DFT results

monoclinic Ba3Sr7Ca2 (P2/m, #10) | r²SCAN | unit cell volume (Z = 1) 692.6 Å³
cubic V3Fe (Pm-3n, #223) | PET-OMat-S (machine-learned potential) | unit cell volume 100.2 Å³ | number of atoms in the cell 8
CaPtIn5 (P4/mmm) | PET-OMat-S (machine-learned potential) | unit cell volume (7 atoms) 171.3 Å³
orthorhombic Sr2YBiCu2O7 (Ima2, #46) | r²SCAN+U | unit cell volume 720.2 Å³ | number of atoms in the cell 52 | volume per atom 13.85 Å³
NiGa3O3 (Cm) | r²SCAN | unit cell volume 1555 Å³ | number of formula units Z 20 | volume per atom 11.11 Å³
BaCF (C2/m) | vdW-DF3-opt2 | unit cell volume (Z = 4) 255.9 Å³ | volume per atom 21.33 Å³
hexagonal SnMo2Se5 (P63mc, #186) | r²SCAN+rVV10 | unit cell volume 376.5 Å³ | number of atoms in the cell 16
cubic CrFeCoPb (F-43m, #216) | r²SCAN | unit cell volume 227.6 Å³ | number of atoms in the cell 16